Computed values

GGA-PBE predicts that 10H-ZnS (P6₃mc) has a volume of the unit cell (20 atoms) of 403.9 Å³.
r²SCAN predicts that orthorhombic Ta₃Nb₅Pt₂ (Amm2) has a volume of the unit cell of 348.3 Å³ and a number of formula units Z of 2.
r²SCAN predicts that monoclinic BaCaS₂ (C2/m) has a volume of the unit cell of 455.5 Å³ and a number of formula units Z of 4.
optPBE-vdW predicts that monoclinic Nb₂CoSb (P2₁/m) has a volume of the unit cell of 143.2 Å³, a number of atoms in the cell of 8 and a volume per atom of 17.89 Å³.
r²SCAN gives orthorhombic Ta₂FeCoPd₄ (Cmmm) a volume of the unit cell (Z = 2) of 232.0 Å³.
GGA-PBEsol gives cubic KHgCl₃ (Pm3̄m) a volume of the unit cell (Z = 1) of 142.7 Å³.
TPSS gives orthorhombic TiTaGaAl (Pmmm) a volume of the unit cell (4 atoms) of 63.45 Å³.
GGA-PBEsol predicts that orthorhombic CuGe₃As₄ (Pmn2₁) has a volume of the unit cell of 358.4 Å³, a number of atoms in the cell of 16 and a volume per atom of 22.40 Å³.
rSCAN predicts that trigonal BaZnPH (P3m1) has a volume of the unit cell of 78.04 Å³ and a number of formula units Z of 1.
SevenNet-0 (machine-learned potential) predicts that monoclinic HfCo₂GeSi₄ (Pm) has a volume of the unit cell of 119.5 Å³ and a number of formula units Z of 1.
r²SCAN gives monoclinic Li₄TiTe₃O₁₂ (P2) a volume of the unit cell of 224.4 Å³ and a number of atoms in the cell of 20.
PBE+D3(BJ) gives orthorhombic CuSbTe₂ (Pnma) a volume of the unit cell (16 atoms) of 447.2 Å³.
r²SCAN gives orthorhombic CsTa₂W₇Si₁₈C₂N₃₄ (Amm2) a volume of the unit cell of 1725 Å³ and a number of formula units Z of 2.
r²SCAN predicts that rhombohedral FrRb₂Ag₃As₂ (R3̄m) has a volume of the unit cell (hexagonal axes) of 751.1 Å³ and a number of formula units Z of 3.
PET-OMat-S (machine-learned potential) gives trigonal WMoN₂ (P3̄m1) a volume of the unit cell of 40.49 Å³, a number of atoms in the cell of 4 and a volume per atom of 10.12 Å³.
r2SCAN+rVV10 predicts that hexagonal Al₄Sb₃As (P6₃mc) has a volume of the unit cell of 439.4 Å³ and a number of formula units Z of 2.